First-principles data

r2SCAN+rVV10 run on Sb₂Te₃ (0001) with a BaB₂O₄ (112̄0) overlayer finished: work of separation = 0.34 J/m^2, shortest interatomic distance across the interface = 2.60 Å, dipole-induced potential shift at the interface = -0.73 eV
r2SCAN+rVV10 run on CaZrSb₂ in R3̄m finished: spectral reflectance R(λ) at 450 nm = 37 %, spectral reflectance R(λ) at 550 nm = 30 %, spectral reflectance R(λ) at 633 nm = 34 %, spectral reflectance R(λ) at 650 nm = 37 %